Computed values

rhombohedral Cd5TeS4 in R3m by r2SCAN + SOC (remark: The undoped crystal's own electrons and holes change the coefficient by 10 μV/K or more up to 10¹⁹ per cm³ at 300 K, up to 10¹⁹ at 600 K and up to 10²⁰ at 900 K, and the second set's often at heavier doping and lower temperature too. Those values, of which some even have their sign reversed, hang on the gap, and on giving electrons and holes the same relaxation time. r2SCAN can close a real gap. HSE06 gives these bands a gap of 0.31 eV) => undoped electrical conductivity over relaxation time along the a axis at 300 K 0.77 ×10¹⁸ per Ω m s, undoped electrical conductivity over relaxation time along the a axis at 600 K 1.9 ×10¹⁸ per Ω m s, undoped electrical conductivity over relaxation time along the a axis at 900 K 3.2 ×10¹⁸ per Ω m s, intrinsic σ/τ along c at 300 K 0.39 ×10¹⁸ per Ω m s, intrinsic σ/τ along c at 600 K 1.1 ×10¹⁸ per Ω m s, intrinsic σ/τ along c at 900 K 1.9 ×10¹⁸ per Ω m s
monoclinic K2TlBSe3 in P2_1/m by r2SCAN+rVV10 => closest B–Se contact distance 1.96 Å, closest Tl–Se contact distance 3.04 Å, closest K–Se contact distance 3.30 Å
trigonal HfZr2S5Se in P3m1 by DFT-LDA => calculated E_gap 0.2 eV
orthorhombic Al2TiO5(011) with a rhombohedral YI3(0001) overlayer by r2SCAN+rVV10 with HSE06 band edges => valence band offset (film relative to the substrate) 0.942 eV, conduction band offset (film relative to the substrate) -0.399 eV
tetragonal Fe2CoAl4 in I4/mmm by DFT (r2SCAN) (remark: the magnetic order is undecided) => net spin moment 0.0 Bohr magnetons per atom
trigonal HfTiNbN3 in P3m1 by DFT (PBEsol) => V/N 10 Å³ per atom
triclinic Li2Cr3(P2O7)2 in P-1 by r2SCAN+U => conduction-band density-of-states effective mass 9.1 m0, effective density of states in the conduction band at 300 K 6.9e+20 per cm³, ΔE to next CB (same spin) 0.00 eV, valence band DOS mass 21 m0, NV (300 K) 2.4e+21 per cm³, valence-band separation Ev1 − Ev2 within the VBM spin channel 0.00 eV
tetragonal FeNiPd2P2 in P-4m2 by DFT (r2SCAN) => electronic DOS in a window of about ±0.4 eV centered on the Fermi energy 0.290 states/eV per atom, Γ-point frequency of the computational cell's topmost phonon branch 445.1 cm⁻¹
cubic Ga4Sb3As in P-43m, antimony vacancy (V_{Sb}), defect formation energy minimized over growth conditions by r2SCAN+rVV10 with HSE06 band edges => formation energy with the Fermi level at midgap 2.73 eV
triclinic C11H18CdO10 in P-1 by r2SCAN+rVV10 => m* of holes at 15° from the normal to (100) 14 m0, effective hole mass along a direction 14 degrees from the crystallographic b axis 48 m0
orthorhombic YSc2Sn in Cmcm by DFT (r2SCAN) => antiferromagnetic-to-paramagnetic transition temperature 84 K, molecular-field ordering temperature 179 K, asymptotic Curie temperature 42 K, magnon bandwidth W 180 meV, spin-wave velocity along the fastest direction 34 km/s, minimum spin-wave velocity 4.1 km/s
orthorhombic BaCaZnS3 in Cmcm, zinc-site cadmium (Cd_{Zn}), substitution level 1/6 by PET-OMat-S (machine-learned potential) => ΔE_sub 0.6 eV